[r2SCAN and r2SCAN+rVV10] CaLaAsTe (R3m) (remark: signs depend on the cell's orientation): lattice-mediated part of the Pockels coefficient r13 = -1.60 pm/V, lattice-mediated part of the Pockels coefficient r51 = -1.61 pm/V, lattice-mediated part of the Pockels coefficient r33 = -1.86 pm/V, lattice-mediated part of the Pockels coefficient r22 = 0.20 pm/V